Computed values

Task: estimate the HSE result for trigonal gadolinium oxyselenide (Gd2O2Se) (space group P-3m1).
Answer: high-frequency dielectric constant 5.05, refractive index n 2.25, double refraction 0.006, sub-gap reflectivity R 0.148 and optical polarizability 12.4 Å³ per formula unit

Task: estimate the HSE result for KLi2SbS4 (space group I-42m) (+3% shear strain between [110] and [001]).
Answer: calculated smallest direct gap 3.286 eV

Q: What does HSE give for monoclinic Rb2TbHoO4 (space group P2/m) (remark: 4f levels left out)?
A: The calculated minimum direct band gap is 5.07 eV.

Task: estimate the r²SCAN result for monoclinic KNpTiO5 (space group C2/c).
Answer: abs(m_spin) on Np (SOC) 1.65 μ_B and net spin magnetic moment including spin–orbit interaction 1.89 μB per formula unit